DFT results

crystal	symmetry	method	remark	result
BeZnGe₂P₂As₂	P1, #1	PBEsol	-	unit cell volume (Z = 1) 157.1 Å³
L12 TiPd₃	-	optB88-vdW	-	unit cell volume 60.71 Å³; number of formula units Z 1
Mo₂STe₃	Pmn2₁, #31	rVV10	-	unit cell volume 295.8 Å³; number of formula units Z 2
V₈CrW	C2/m, #12	MACE-MPA-0 (machine-learned potential)	-	unit cell volume (20 atoms) 268.8 Å³; volume per atom 13.44 Å³
AgNi₈In₃	R3m, #160	r²SCAN	-	unit cell volume (hexagonal axes, 36 atoms) 479.8 Å³
ScAlSi	Cmcm	r²SCAN	-	unit cell volume (Z = 4) 205.9 Å³; volume per atom 17.16 Å³
TiSb₂O₆F₂	P3̄m1, #164	SevenNet-0+D3(BJ) (machine-learned potential)	doubtful: it relaxed to a cell whose proportions differ from the given one's by over 8%	unit cell volume 169.6 Å³; number of atoms in the cell 11
MgRh₂Sb	Fm3̄m, #225	r2SCAN+rVV10	-	unit cell volume (16 atoms) 248.6 Å³